Computed values

TiNb₃O₆ [R-3] by r²SCAN => electronic contribution to the dielectric constant from r2SCAN 9.39
Ga₂Al₂GeSb₂Te [C2] by r²SCAN => electronic contribution to the dielectric constant from r2SCAN 11.91
Mg₄Zn₄TeSe₅S₂ [I-42m] by r²SCAN => electronic contribution to the dielectric constant from r2SCAN 5.25
LiZnBO₃ [Cc] by r²SCAN => electronic contribution to the dielectric constant from r2SCAN 2.96
Cu2InAlSeS3 [P1] by r²SCAN => electronic contribution to the dielectric constant from r2SCAN 7.28
rock-salt LaN by r²SCAN => electronic contribution to the dielectric constant from r2SCAN 12.75
Cu₂GaAlSe₄ [I-4] by r²SCAN => electronic contribution to the dielectric constant from r2SCAN 8.09 [measured: CuAl0.5Ga0.5Se2 (alloy, I-42d): electronic permittivity = 6.48 (single crystal, in the basal plane, from reflectivity at 3000-4000 cm-1, infrared reflectivity)]
Hg3ZnS4 [I-42m] by r²SCAN => electronic contribution to the dielectric constant from r2SCAN 8.76
InAl₂Sb₃ [P-4m2] by r²SCAN => electronic contribution to the dielectric constant from r2SCAN 11.35
Zn₃In₂Te₆ [R3] by r²SCAN => electronic contribution to the dielectric constant from r2SCAN 8.26
Zn₅In₂S₈ [P2] by r²SCAN => electronic contribution to the dielectric constant from r2SCAN 5.56